| crystal | symmetry | system | method | εs |
|---|---|---|---|---|
| tetragonal ordered AlP0.4As0.6 | I-4m2 | under 3 GPa | GGA-PBEsol | 10.9 |